DFT results

Cs2Pt3O8 [C2/m] was studied in r2SCAN, where its sizes of spin moments (with spin-orbit coupling, Pt) equals 0.20 μB.